* Cmcm TiSi2(010) on F-43m BN(100), fit 2: r²SCAN+rVV10 with HSE06 band edges (remark: this method failed a lab check: a barrier's change between two metals on one substrate) n-type Schottky barrier 4.09 eV, p-type Schottky barrier 1.71 eV
* MnIn2SnBr6 in P21/c: r²SCAN+U+rVV10 energy above the ground-state hull 42 meV per atom, density ρ 4.73 g/cm^3, DFT+SOC formation energy -0.879 eV atom⁻¹